Simulation summary

Formula	Symmetry	Theory	Result
cubic RhNiZnGa	F4̄3m	r2SCAN meta-GGA	unit cell volume 202.2 Å³; number of formula units Z 4
tetragonal AgGaS₂	-	HSEsol	unit cell volume (Z = 4) 335.4 Å³
monoclinic BiIn₂SbTe₆	Cm	rev-vdW-DF2	unit cell volume 650.1 Å³; number of atoms in the cell 20
monoclinic SrTiF₅	C2/c	optPBE-vdW	unit cell volume (28 atoms) 476.1 Å³
wurtzite SiGe	-	DFT (PBEsol)	unit cell volume 85.69 Å³; number of formula units Z 2
Ta5Mo3	P4/mmm	r2SCAN meta-GGA	unit cell volume (8 atoms) 135.7 Å³
hexagonal Sr₃GaN₃	P6₃/m	r2SCAN meta-GGA	unit cell volume 268.4 Å³; number of atoms in the cell 14; volume per atom 19.17 Å³
trigonal ZrWS₂Te₂	P3m1	optB88-vdW	unit cell volume 145.3 Å³; number of formula units Z 1; volume per atom 24.22 Å³
rhombohedral Ir₂Ge₃	R3̄c	r2SCAN meta-GGA	unit cell volume (hexagonal axes) 540.3 Å³; number of formula units Z 6; volume per atom 18.01 Å³
trigonal CaSn₂	P3̄m1	PET-OMat-S (machine-learned potential)	unit cell volume 92.62 Å³; number of formula units Z 1; volume per atom 30.87 Å³
monoclinic Ba₃Ca₂Si₂N₆	C2/c	r2SCAN meta-GGA	unit cell volume 894.9 Å³; number of atoms in the cell 52
Cu3Co(PO4)4	Pm	r2SCAN meta-GGA	unit cell volume 293.5 Å³; number of formula units Z 1; volume per atom 12.23 Å³
tetragonal In₄SbPBi₂	I4̄	DFT-LDA	unit cell volume 520.5 Å³; number of formula units Z 2; volume per atom 32.53 Å³
B2 LuPd	-	r²SCAN+rVV10	unit cell volume (Z = 1) 39.26 Å³; volume per atom 19.63 Å³
monoclinic ZnPb₂S₂Se	C2	PET-OMAD-S (machine-learned potential)	unit cell volume 290.6 Å³; number of formula units Z 2
monoclinic ZrTi₃N₄O₂	Cm	r²SCAN+rVV10	unit cell volume 229.6 Å³; number of formula units Z 2